DFT results

TiMnAs (Pnma) by r2SCAN → number of 3d electrons per titanium atom in filled states 3.0, occupied Ti 3d band center relative to the Fermi level -2.21 eV, number of 3d electrons per manganese atom in filled states 5.8, occupied Mn 3d band center relative to the Fermi level -2.40 eV, number of 4s electrons per arsenic atom in filled states 1.5, occupied As 4s band center relative to the Fermi level -12.61 eV
cesium hexachlorostannate (P-3m1), (10-10)-oriented surface, 6.2 Å film by r2SCAN → surface energy 0.13 J m-2